Computed values

We ran DFT-r2SCAN on GaAuTe2 (space group I-42d, no. 122) and found that its formation energy is -0.27 eV per atom. We ran r2SCAN+rVV10 on Ba6SbP3 (space group P21/m) and found that its electron mass (along b) is 0.36 m_e, its electron mass (along [101]) is 0.69 m_e and its electron mass (along [10−1]) is 1.2 m_e. We ran MACE-MPA-0 (machine-learned potential) on Al4NSb3 (space group I-42m, no. 121) and found that its lowest optical phonon at the zone centre (negative if imaginary) is 64.08 cm⁻¹. We ran DFT-PBEsol on SnCdPb2Te4 (space group P2/m, no. 10) and found that its formation energy is -0.32 eV per atom.